First-principles data

| Crystal | Symmetry | Method | Remark | Result |
|---|---|---|---|---|
| SiP2 | P-42_1m | r²SCAN | - | volume of the conventional unit cell (6 atoms) 126.0 Å³ |
| Cu2InGaO4 | P2/m | revPBE+D3(BJ) | - | unit cell volume 100.7 Å³; number of formula units Z 1; volume per atom 12.59 Å³ |
| Li3MoO3H3 | R3 | HSE06 | - | unit cell volume (hexagonal axes) 298.9 Å³; number of atoms in the cell 30 |
| CoNiSi2 | P2_1 | PBEsol | - | volume of the conventional unit cell (Z = 2) 86.29 Å³ |
| Cs2CdSiSe4 | Fddd | r2SCAN+rVV10 | - | unit cell volume 2208 Å³; number of formula units Z 8 |
| Ti4GeCSn2 | Pm | PBE | - | unit cell volume (Z = 1) 154.5 Å³ |
| YNbS4 | C2/c | r²SCAN | - | volume of the conventional unit cell 521.2 Å³; number of formula units Z 4 |
| LiLuTe2 | R-3m | PET-OMAD-S (machine-learned potential) | - | volume of the conventional unit cell (hexagonal axes) 320.5 Å³; number of formula units Z 3; volume per atom 26.71 Å³ |
| MgPb4Se5 | C2/m | SevenNet-l3i5 (machine-learned potential) | - | cell volume V 563.8 Å³; number of atoms in the cell 20; volume per atom 28.19 Å³ |
| TiZr2O6 | C222 | SevenNet-l3i5 (machine-learned potential) | - | volume of the unit cell (18 atoms) 434.7 Å³ |
| B1 ZrC | - | PBEsol | - | unit cell volume 102.0 Å³; number of formula units Z 4 |
| W2MoCrN4 | P-3m1 | PBEsol | doubtful | cell volume (Z = 1) 75.88 Å³ |
| InVTe2Se2 | P-6m2 | PBE+D3(BJ) | - | volume of the unit cell (6 atoms) 143.3 Å³ |
| Ti5Ni3Pd3Al | Imm2 | PET-OMat-S (machine-learned potential) | - | cell volume (Z = 2) 345.7 Å³ |
| Ge3Si5 | Cm | PBE | - | volume of the unit cell 365.3 Å³; number of atoms in the cell 16 |
| Ca2AuSi | Fm-3m | r2SCAN+SOC | - | cell volume 370.7 Å³; number of atoms in the cell 16 |
| HfZnP | P3m1 | r2SCAN+rVV10 | - | volume of the unit cell 312.5 Å³; number of formula units Z 6 |
| MgCN2 | C2/m | LDA | - | unit-cell volume (8 atoms) 85.02 Å³ |
| AgAuCu4Ga2Te8 | Imm2 | HISS | - | volume of the unit cell 872.0 Å³; number of formula units Z 2; volume per atom 27.25 Å³ |
| tetragonal BaSnF4 | - | r2SCAN+rVV10 | - | volume of the unit cell 200.8 Å³; number of formula units Z 2 |
| Mg2Sc2Cu | I4/mmm | LDA | - | unit-cell volume (Z = 2) 192.5 Å³ |
| In2Al2PSb3 | R3m | PET-OMat-S (machine-learned potential) | - | cell volume (hexagonal axes) 735.2 Å³; number of formula units Z 3; volume per atom 30.63 Å³ |
| AlSbO3 | R3m | HSE06 | - | conventional cell volume (hexagonal axes, Z = 3) 170.3 Å³ |
| Rb2ScInI4Br2 | P-1 | r2SCAN+D3(BJ)-ATM+SOC | - | unit cell volume (10 atoms) 410.6 Å³ |